Computed values

PdAg2RbCsTe3(001) surface (P2_1/m) | RPBE (remark: relaxed again to a c axis 9% longer than its try's) | adsorption energy of O by RPBE: 1.55 eV